{"formula": "GeMgSe2", "sg": "Cmc21", "xc": "HSE06", "calculated E_gap [eV]": 0.61}
{"formula": "ScWO4", "sg": "Cmmm", "xc": "r²SCAN+U", "energy offset ΔE to the next same-spin valence band [eV]": 0.00}